| Compound | Space group | Theory | Net moment [μB per formula unit] |
|---|---|---|---|
| Li2SrSiTe4 | I-42m | r2SCAN | 0.00 |
| ZnBeSe2 | Pna21 | r²SCAN+rVV10 | 0.00 |